Within r2SCAN, scandium tin sulfide (Sc3SnS6) (R-3, #148) is found to have a rms displacement along one axis at 0 K (Sc) of 0.048 Å, a rms displacement along one axis at 0 K (Sn) of 0.039 Å and a rms displacement along one axis at 0 K (S) of 0.053 Å.